## Ag (metallic silver)
r2SCAN results
conventional cell volume (4 atoms): 69.20 Å³

## Nb3Ni11TlSb2 [P4/mmm]
r2SCAN results
conventional cell volume: 255.9 Å³
number of formula units Z: 1

## Sc2AlN3 [I4/mmm, #139]
LDA results
conventional cell volume (12 atoms): 120.7 Å³

## GaAsO4 (gallium(III) arsenate) [C2221, #20]
AM05 results
conventional cell volume: 377.5 Å³
number of formula units Z: 4

## TiGe [P63/mmc, #194]
PET-OMat-S (machine-learned potential) results
conventional cell volume: 87.26 Å³
number of formula units Z: 2

## InMnHfF7 [Cmcm]
PBE+U results
conventional cell volume (Z = 4): 624.8 Å³

## Sc7PbB12Bi [P3m1]
r²SCAN+rVV10 results
conventional cell volume: 259.6 Å³
number of formula units Z: 1
volume per atom: 12.36 Å³

## Ba3SrMg4 [P4/mmm, #123]
r2SCAN results
conventional cell volume: 324.1 Å³
number of formula units Z: 1